Simulation summary

According to r2SCAN meta-GGA, SrCoAl₆ (space group P4/mmm) has a free-carrier plasma energy without interband screening of 4.86 eV, a minimum Drude plasma frequency over polarization directions of 3.83 eV, a lowest plasmon energy of 14.35 eV, a solar-weighted absorptance of an optically thick sample of 40 %, a daylight transmission at 10 nm thickness of 21 % and a width of the photon-energy range with hyperbolic dispersion of 0.00 eV.
According to r2SCAN meta-GGA, Zr₃IrPd (space group Cmcm) has a free-carrier plasma energy without interband screening of 2.98 eV, a minimum Drude plasma frequency over polarization directions of 2.80 eV, a lowest plasmon energy of 12.28 eV, a plasmonic figure of merit −ε′/ε″ at 633 nm of 0.36, a solar-weighted absorptance of an optically thick sample of 39 % and a daylight transmission at 10 nm thickness of 25 %.
According to r2SCAN meta-GGA, HfMn₄Sn (space group F-43m) has a free-carrier plasma energy without interband screening of 2.17 eV, a lowest plasmon energy of 16.88 eV, a solar-weighted absorptance of an optically thick sample of 41 %, a daylight transmission at 10 nm thickness of 19 % and an average imaginary part of the interband relative permittivity (800–2500 nm) of 43.
According to r2SCAN meta-GGA, MgIr4Ga3 (space group R-3m) has a free-carrier plasma energy without interband screening of 5.36 eV, a minimum Drude plasma frequency over polarization directions of 5.02 eV, a lowest plasmon energy of 19.81 eV, a solar-weighted absorptance of an optically thick sample of 46 %, a daylight transmission at 10 nm thickness of 29 % and a width of the photon-energy range with hyperbolic dispersion of 0.00 eV.
At the r2SCAN meta-GGA level, PrB₂C₂ (space group P4/mbm) shows a free-carrier plasma energy without interband screening of 5.09 eV, a minimum Drude plasma frequency over polarization directions of 4.78 eV, a solar-weighted absorptance of an optically thick sample of 52 %, a daylight transmission at 10 nm thickness of 63 % and a width of the photon-energy range with hyperbolic dispersion of 0.00 eV.
At the r2SCAN meta-GGA level, Cu₂FeAl (space group P4/mmm) shows a free-carrier plasma energy without interband screening of 4.05 eV, a minimum Drude plasma frequency over polarization directions of 2.19 eV, a lowest plasmon energy of 18.10 eV, a plasmonic figure of merit −ε′/ε″ at 633 nm of 0.46, a solar-weighted absorptance of an optically thick sample of 37 % and a daylight transmission at 10 nm thickness of 18 %.
At the r2SCAN meta-GGA level, Mg₃Pt₂In (space group Cmmm) shows a free-carrier plasma energy without interband screening of 6.08 eV, a minimum Drude plasma frequency over polarization directions of 5.80 eV, a lowest plasmon energy of 12.92 eV, a plasmonic figure of merit −ε′/ε″ at 633 nm of 0.81, a solar-weighted absorptance of an optically thick sample of 29 % and a daylight transmission at 10 nm thickness of 30 %.
According to r2SCAN meta-GGA, YRhSn (space group Pnma) has a free-carrier plasma energy without interband screening of 3.84 eV, a minimum Drude plasma frequency over polarization directions of 2.85 eV, a lowest plasmon energy of 14.02 eV, a solar-weighted absorptance of an optically thick sample of 45 %, a daylight transmission at 10 nm thickness of 28 % and a width of the photon-energy range with hyperbolic dispersion of 0.00 eV.
According to r2SCAN meta-GGA, LaPd₂SbAs (space group P4/nmm) has a free-carrier plasma energy without interband screening of 3.82 eV, a minimum Drude plasma frequency over polarization directions of 2.52 eV, a lowest plasmon energy of 12.77 eV, a solar-weighted absorptance of an optically thick sample of 46 %, a daylight transmission at 10 nm thickness of 30 % and a width of the photon-energy range with hyperbolic dispersion of 0.00 eV.
At the r2SCAN+rVV10 level, Nb₂WS₆ (space group C2/m) shows a free-carrier plasma energy without interband screening of 1.83 eV, a minimum Drude plasma frequency over polarization directions of 1.02 eV, a lowest plasmon energy of 21.79 eV, a solar-weighted absorptance of an optically thick sample of 61 %, a daylight transmission at 10 nm thickness of 32 % and a width of the photon-energy range with hyperbolic dispersion of 0.22 eV.
According to r2SCAN meta-GGA, SrCa2Ag6 (space group P6/mmm) has a free-carrier plasma energy without interband screening of 5.39 eV, a minimum Drude plasma frequency over polarization directions of 4.56 eV, a lowest plasmon energy of 3.90 eV, an energy width of the transparent range above the plasmon of 0.00 eV, a plasmonic figure of merit −ε′/ε″ at 633 nm of 0.86 and a solar-weighted absorptance of an optically thick sample of 30 %.
At the r2SCAN meta-GGA level, Y₂Sc₃S₄ (space group P-3m1) shows a free-carrier plasma energy without interband screening of 2.93 eV, a minimum Drude plasma frequency over polarization directions of 2.65 eV, a lowest plasmon energy of 18.28 eV, a plasmonic figure of merit −ε′/ε″ at 633 nm of 0.83, a solar-weighted absorptance of an optically thick sample of 39 % and a daylight transmission at 10 nm thickness of 56 %.
At the r2SCAN meta-GGA level, Ca₃Pd₄Si₂ (space group C2/m) shows a free-carrier plasma energy without interband screening of 4.20 eV, a minimum Drude plasma frequency over polarization directions of 1.54 eV, a lowest plasmon energy of 11.74 eV, a plasmonic figure of merit −ε′/ε″ at 633 nm of 0.74, a solar-weighted absorptance of an optically thick sample of 39 % and a daylight transmission at 10 nm thickness of 47 %.
According to r2SCAN meta-GGA, LaSc₂MgPt₂ (space group P-3m1) has a free-carrier plasma energy without interband screening of 3.44 eV, a minimum Drude plasma frequency over polarization directions of 3.36 eV, a lowest plasmon energy of 12.12 eV, a plasmonic figure of merit −ε′/ε″ at 633 nm of 0.13, a solar-weighted absorptance of an optically thick sample of 44 % and a daylight transmission at 10 nm thickness of 31 %.
At the r2SCAN meta-GGA level, ScCoCuGa (space group F-43m) shows a free-carrier plasma energy without interband screening of 3.85 eV, a lowest plasmon energy of 14.69 eV, a solar-weighted absorptance of an optically thick sample of 45 %, a daylight transmission at 10 nm thickness of 33 % and an average imaginary part of the interband relative permittivity (800–2500 nm) of 37.
According to r2SCAN meta-GGA, Sc₄CCl₅ (space group C2/m) has a free-carrier plasma energy without interband screening of 2.05 eV, a minimum Drude plasma frequency over polarization directions of 0.65 eV, a lowest plasmon energy of 2.49 eV, an energy width of the transparent range above the plasmon of 0.00 eV, a solar-weighted absorptance of an optically thick sample of 68 % and a daylight transmission at 10 nm thickness of 55 %.
At the r2SCAN meta-GGA level, ScPd₂Si₂ (space group P4/nmm) shows a free-carrier plasma energy without interband screening of 4.90 eV, a minimum Drude plasma frequency over polarization directions of 4.73 eV, a lowest plasmon energy of 17.76 eV, a solar-weighted absorptance of an optically thick sample of 43 %, a daylight transmission at 10 nm thickness of 29 % and a width of the photon-energy range with hyperbolic dispersion of 0.00 eV.
According to r2SCAN meta-GGA, La₂CoPtC (space group P4/mmm) has a free-carrier plasma energy without interband screening of 3.72 eV, a lowest plasmon energy of 7.70 eV, a plasmonic figure of merit −ε′/ε″ at 633 nm of 0.04, a solar-weighted absorptance of an optically thick sample of 49 %, a daylight transmission at 10 nm thickness of 28 % and an average imaginary part of the interband relative permittivity (800–2500 nm) of 21.
According to r2SCAN meta-GGA, Y3Cu4Al2 (space group C2/m) has a free-carrier plasma energy without interband screening of 3.79 eV, a minimum Drude plasma frequency over polarization directions of 2.96 eV, a lowest plasmon energy of 13.32 eV, a plasmonic figure of merit −ε′/ε″ at 633 nm of 0.80, a solar-weighted absorptance of an optically thick sample of 36 % and a daylight transmission at 10 nm thickness of 39 %.
At the r2SCAN meta-GGA level, Sc3Ni2In3 (space group P-62m) shows a free-carrier plasma energy without interband screening of 3.98 eV, a minimum Drude plasma frequency over polarization directions of 2.90 eV, a lowest plasmon energy of 13.13 eV, a plasmonic figure of merit −ε′/ε″ at 633 nm of 0.05, a solar-weighted absorptance of an optically thick sample of 40 % and a daylight transmission at 10 nm thickness of 25 %.
At the r2SCAN meta-GGA level, Ba₂Ir₂Ge₂B (space group C2/m) shows a free-carrier plasma energy without interband screening of 3.07 eV, a minimum Drude plasma frequency over polarization directions of 1.79 eV, a lowest plasmon energy of 11.91 eV, a solar-weighted absorptance of an optically thick sample of 58 %, a daylight transmission at 10 nm thickness of 41 % and a width of the photon-energy range with hyperbolic dispersion of 0.20 eV.
At the r2SCAN+rVV10 level, La₄BiTe₃ (space group Cmmm) shows a free-carrier plasma energy without interband screening of 4.06 eV, a lowest plasmon energy of 10.42 eV, a solar-weighted absorptance of an optically thick sample of 59 %, a daylight transmission at 10 nm thickness of 61 %, a width of the photon-energy range with hyperbolic dispersion of 0.00 eV and an average imaginary part of the interband relative permittivity (800–2500 nm) of 2.1.
According to r2SCAN meta-GGA, BaMg₄AuZn₂ (space group R-3m) has a free-carrier plasma energy without interband screening of 4.68 eV, a minimum Drude plasma frequency over polarization directions of 2.54 eV, a lowest plasmon energy of 9.54 eV, a plasmonic figure of merit −ε′/ε″ at 633 nm of 0.44, a solar-weighted absorptance of an optically thick sample of 27 % and a daylight transmission at 10 nm thickness of 20 %.
At the r2SCAN meta-GGA level, Sc₃Co₂Ge₃ (space group Cmcm) shows a free-carrier plasma energy without interband screening of 1.89 eV, a minimum Drude plasma frequency over polarization directions of 1.07 eV, a lowest plasmon energy of 16.97 eV, a solar-weighted absorptance of an optically thick sample of 49 %, a daylight transmission at 10 nm thickness of 30 % and a width of the photon-energy range with hyperbolic dispersion of 0.00 eV.